Simulation summary

cubic CsCdCl3 in Pm-3m
functional: MACE-MPA-0+D3(BJ) (machine-learned potential)
unit cell volume: 146.3 Å³
number of formula units Z: 1